First-principles data

## HfZrPd₁₂In₂ in I4/mmm
PET-OMat-S (machine-learned potential) results
cell volume: 523.1 Å³
number of formula units Z: 2

## Al₃RhO₆ in R32
r2SCAN+rVV10 results
cell volume (hexagonal axes, 60 atoms): 538.2 Å³
volume per atom: 8.970 Å³

## Cd₂Hg₂SSe₂Te in Amm2
PET-OMat-S (machine-learned potential) results
unit-cell volume: 495.0 Å³
number of formula units Z: 2
volume per atom: 30.94 Å³

## PtAuPb2 in P-3m1
GGA-PBEsol results
cell volume: 93.65 Å³
number of formula units Z: 1